When CoCrO3 (R-3) is calculated with r²SCAN+U, the ΔE_hull is 61 meV per atom and the crystal density is 5.79 g/cc.
We ran r2SCAN on TmCu2Si2 (I4/mmm, tetragonal) and found that its formation enthalpy is -0.6 eV/atom.
When scandium-vacancy-assisted migration of scandium-site yttrium in bixbyite Sc2O3 (charge state -3) is calculated with HSE06, the energy barrier for migration along [1 1 -1] is 2.74 eV and the energy of the highest saddle point for an impurity jump is 2.65 eV.
When CsMgSb (P4/nmm, tetragonal) is calculated with PBEsol (remark: doubtful), the mean electronic dielectric constant ε∞ is 8.063, the average lattice thermal conductivity at 300 K is 2.040 W/(m·K), the κ_lat ⊥ c at 300 K is 2.660 W/(m·K), the phonon thermal conductivity along the c-axis at 300 K is 0.801 W/(m·K), the average lattice thermal conductivity of the isotopically pure crystal at 300 K is 2.071 W/(m·K) and the isotropically averaged refractive index n(λ → ∞) is 2.840.